Computed values

According to r2SCAN meta-GGA, MnFe (space group P-6m2) has a cell volume of 20.22 Å³ and a number of formula units Z of 1.
At the DFT-LDA level, AlYPd2 (space group P4/mmm) shows a unit cell volume (Z = 1) of 66.65 Å³.
According to r2SCAN meta-GGA, Sr4Co2Fe2O11 (space group R-3m) has a unit-cell volume (hexagonal axes) of 739.9 Å³ and a number of formula units Z of 3.
At the BLYP+D3(BJ) level, Ag2HgGeSe4 (space group I-42m) shows a unit cell volume of 432.8 Å³ and a number of formula units Z of 2.